NaBa3IrO6 (space group R-3c, #167) / DFT (r2SCAN) / unit cell volume (hexagonal axes, Z = 6): 1060 Å³
HfTi3O8 (space group P-4m2, #115) / PET-OMAD-S (machine-learned potential) / cell volume (12 atoms): 143.1 Å³